Simulation summary

Crystal, Symmetry, Case, Functional, Remark, Result, measured
amorphous Si4O5N2, -, "Mo on Si's site, mean over sites", HSE06, this method missed its lab check in oxides; a learned potential made the glass; HSE06 spreads holes too much in silica, vertical CTL (+2 → +1) vs. VBM 1.10 eV; vertical CTL (+2 → +1) depth from the CBM 4.36 eV; vertical CTL (+1 → 0) vs. VBM 2.80 eV; vertical CTL (+1 → 0) depth from the CBM 2.65 eV; vertical CTL (0 → +1) vs. VBM 0.72 eV; vertical CTL (0 → +1) depth from the CBM 4.73 eV, -
Ru7Co, #187, -, N12, -, DOS within ~0.2 eV of E_F 0.918 states/eV per atom; spin polarisation in the vicinity of the Fermi level -2.60 %; highest spin magnetic moment among all atomic sites 1.050 Bohr magnetons, -
amorphous Te0.7In0.18Se0.12, -, -, r²SCAN+rVV10, a learned potential made the glass, static permittivity ε_s 34.5, -
AuRhS2, C2/c, -, r2SCAN, without LO-TO splitting, top zone-centre optical mode 409 1/cm, -
Mg2Cr3O8, #186, -, r²SCAN+U, -, saturation magnetization 0.52 T, -
NaMnFe2(PO4)3, #15, -, HSE06, -, calculated electronic band gap 2.61 eV, -
Pb2ZrSnO6, Pmm2, +1% biaxial strain in the (001) plane, WC, -, average electron effective mass 0.34 m₀, -
Y2FeIrAl4, Amm2, -, r2SCAN, -, number of electrons in occupied 4d states per Y atom 2.1; band center ε_4d − E_F of occupied Y states -2.31 eV; number of electrons in occupied 3d states per Fe atom 6.8; band center ε_3d − E_F of occupied Fe states -2.30 eV; number of electrons in occupied 5d states per Ir atom 8.2; band center ε_5d − E_F of occupied Ir states -3.07 eV, -
Ni3Ga, #139, -, optB86b-vdW, -, calculated electronic band gap 0.00 eV, "Ni3Ga (Cu3Au type, Pm-3m): band gap = 0 eV (a metal, no gap)"
spinel cobalt gallate, -, -, r2SCAN, -, average volume per atom 10.4 Å^3/atom, -
Sc5Rh2Ga5, Immm, -, r2SCAN, -, ⟨V_Bader⟩(Sc) 12.2 Å3; ⟨V_Bader⟩(Rh) 23.6 Å3; ⟨V_Bader⟩(Ga) 21.5 Å3, -
CdSiAsP, #122, randomly mixed alloy, r2SCAN, -, average volume per atom 22.5 Å^3/atom, -
Sr3Ir2Sb4, #12, -, r²SCAN+rVV10, -, DOS at the Fermi level 0.38 per eV per atom, -
CsMg3CdBi3, Pmm2, -, r²SCAN+D3(BJ), -, orientationally averaged effective hole mass (harmonic average) 0.375 m₀, -
ScInMo2O8, #164, -, HSE06, -, optical permittivity ε_opt 3.43; n 1.85; birefringence Δn 0.101; normal-incidence reflectance below the band gap 0.089; optical polarizability 22.8 Å³ per formula unit, -
TiMo3Si2C6, #156, -1.5% uniaxial strain parallel to [0001], PBEsol, without LO-TO splitting, top zone-centre optical mode 771 1/cm, -